Calculated properties

Crystal	Symmetry	Functional	Result
Y2CuGe3	Fmmm, No. 69	DFT-r2SCAN	Drude plasma frequency 3.08 eV; r.m.s. Fermi speed 5.20 ×10⁵ m/s; ρλ 28.7 ×10⁻¹⁶ Ω m²; smallest intraband plasma frequency 2.85 eV; maximum Drude plasma frequency 3.38 eV; product of resistivity and electron mean free path along the most favourable axis 25.3 ×10⁻¹⁶ Ω m²
Sc3ZrPd4	R-3m, No. 166	DFT-r2SCAN	Drude plasma frequency 4.91 eV; r.m.s. Fermi speed 4.78 ×10⁵ m/s; ρλ 10.6 ×10⁻¹⁶ Ω m²; smallest intraband plasma frequency 4.60 eV; maximum Drude plasma frequency 5.06 eV; product of resistivity and electron mean free path along the most favourable axis 10.1 ×10⁻¹⁶ Ω m²
Sc4Nb2Ge3C3	C2/c, No. 15	DFT-r2SCAN	Drude plasma frequency 2.68 eV; r.m.s. Fermi speed 3.41 ×10⁵ m/s; ρλ 24.9 ×10⁻¹⁶ Ω m²; smallest intraband plasma frequency 1.65 eV; maximum Drude plasma frequency 3.28 eV; product of resistivity and electron mean free path along the most favourable axis 17.5 ×10⁻¹⁶ Ω m²
LaPd4Cu2Al	R-3m, No. 166	DFT-r2SCAN	Drude plasma frequency 4.68 eV; r.m.s. Fermi speed 5.80 ×10⁵ m/s; ρλ 14.2 ×10⁻¹⁶ Ω m²; smallest intraband plasma frequency 4.65 eV; maximum Drude plasma frequency 4.74 eV; product of resistivity and electron mean free path along the most favourable axis 13.9 ×10⁻¹⁶ Ω m²
L10 PdAu	P4/mmm, No. 123	DFT-r2SCAN	Drude plasma frequency 6.59 eV; r.m.s. Fermi speed 7.61 ×10⁵ m/s; ρλ 9.62 ×10⁻¹⁶ Ω m²; smallest intraband plasma frequency 6.16 eV; maximum Drude plasma frequency 6.80 eV; product of resistivity and electron mean free path along the most favourable axis 8.57 ×10⁻¹⁶ Ω m²
La3Pd2Pt7	R-3m, No. 166	DFT-r2SCAN	Drude plasma frequency 2.93 eV; r.m.s. Fermi speed 3.06 ×10⁵ m/s; ρλ 19.3 ×10⁻¹⁶ Ω m²; smallest intraband plasma frequency 2.17 eV; maximum Drude plasma frequency 3.24 eV; product of resistivity and electron mean free path along the most favourable axis 16.5 ×10⁻¹⁶ Ω m²
Sc2GaS4	Fd-3m, No. 227	DFT-r2SCAN	Drude plasma frequency 2.37 eV; r.m.s. Fermi speed 4.05 ×10⁵ m/s; ρλ 37.4 ×10⁻¹⁶ Ω m²
Sr3Ag3Zn8	Immm, No. 71	DFT-r2SCAN	Drude plasma frequency 4.39 eV; r.m.s. Fermi speed 5.67 ×10⁵ m/s; ρλ 16.2 ×10⁻¹⁶ Ω m²; smallest intraband plasma frequency 3.85 eV; maximum Drude plasma frequency 4.95 eV; product of resistivity and electron mean free path along the most favourable axis 13.1 ×10⁻¹⁶ Ω m²
La2CoSe	Cmcm, No. 63	r2SCAN+rVV10	Drude plasma frequency 2.02 eV; r.m.s. Fermi speed 3.38 ×10⁵ m/s; ρλ 46.9 ×10⁻¹⁶ Ω m²; smallest intraband plasma frequency 0.47 eV; maximum Drude plasma frequency 2.60 eV; product of resistivity and electron mean free path along the most favourable axis 29.6 ×10⁻¹⁶ Ω m²
V3MoMn2	P4/mmm, No. 123	DFT-r2SCAN	Drude plasma frequency 3.58 eV; r.m.s. Fermi speed 4.33 ×10⁵ m/s; ρλ 17.5 ×10⁻¹⁶ Ω m²; smallest intraband plasma frequency 1.38 eV; maximum Drude plasma frequency 4.27 eV; product of resistivity and electron mean free path along the most favourable axis 12.6 ×10⁻¹⁶ Ω m²
La3Ir5Al6	Pmmn, No. 59	DFT-r2SCAN	Drude plasma frequency 3.40 eV; r.m.s. Fermi speed 4.10 ×10⁵ m/s; ρλ 18.8 ×10⁻¹⁶ Ω m²; smallest intraband plasma frequency 1.68 eV; maximum Drude plasma frequency 5.06 eV; product of resistivity and electron mean free path along the most favourable axis 8.86 ×10⁻¹⁶ Ω m²
Sc3PdAl3Si2	P-62m	DFT-r2SCAN	Drude plasma frequency 3.09 eV; r.m.s. Fermi speed 3.92 ×10⁵ m/s; ρλ 21.6 ×10⁻¹⁶ Ω m²; smallest intraband plasma frequency 2.61 eV; maximum Drude plasma frequency 3.31 eV; product of resistivity and electron mean free path along the most favourable axis 19.3 ×10⁻¹⁶ Ω m²
Ag3Mo2O8	Cmce	DFT-r2SCAN	Drude plasma frequency 0.49 eV; r.m.s. Fermi speed 0.98 ×10⁵ m/s; ρλ 234 ×10⁻¹⁶ Ω m²; smallest intraband plasma frequency 0.22 eV; maximum Drude plasma frequency 0.67 eV; product of resistivity and electron mean free path along the most favourable axis 147 ×10⁻¹⁶ Ω m²
La2Pd4Pt2P	I4/mmm, No. 139	DFT-r2SCAN	Drude plasma frequency 4.09 eV; r.m.s. Fermi speed 6.79 ×10⁵ m/s; ρλ 20.6 ×10⁻¹⁶ Ω m²; smallest intraband plasma frequency 2.82 eV; maximum Drude plasma frequency 5.86 eV; product of resistivity and electron mean free path along the most favourable axis 10.1 ×10⁻¹⁶ Ω m²
La6ZnAl3	P21/m	DFT-r2SCAN	Drude plasma frequency 1.59 eV; r.m.s. Fermi speed 1.88 ×10⁵ m/s; ρλ 39.8 ×10⁻¹⁶ Ω m²; smallest intraband plasma frequency 1.41 eV; maximum Drude plasma frequency 1.70 eV; product of resistivity and electron mean free path along the most favourable axis 36.4 ×10⁻¹⁶ Ω m²
Ca3RhSi3	Cmcm, No. 63	DFT-r2SCAN	Drude plasma frequency 2.78 eV; r.m.s. Fermi speed 3.65 ×10⁵ m/s; ρλ 24.7 ×10⁻¹⁶ Ω m²; smallest intraband plasma frequency 1.41 eV; maximum Drude plasma frequency 3.91 eV; product of resistivity and electron mean free path along the most favourable axis 12.7 ×10⁻¹⁶ Ω m²